When HfTi2NiRh2Al3 (space group Amm2, no. 38) is calculated with r²SCAN, the ΔE_f is -0.78 eV atom⁻¹.